We ran PBE+U on FeCu3Li4F12 in P-1 and found that its formation energy is -2.48 eV/atom.
When Pt2TeCl6 in P-1 is calculated with r2SCAN+D4, the density is 5.02 g/cm³ and the energy above competing phases is 51 meV/atom.
When rocksalt NbC in Fm-3m is calculated with DFT-r2SCAN, the density of states within about 0.2 eV of the Fermi level is 0.354 states/eV per atom and the mean Fermi velocity is 8.444 10⁵ m/s.
We ran r2SCAN+rVV10 on Ni3CoGeSi3 in Pm (remark: doubtful: it includes the strain energy of another functional's geometry) and found that its formation energy is -0.43 eV/atom.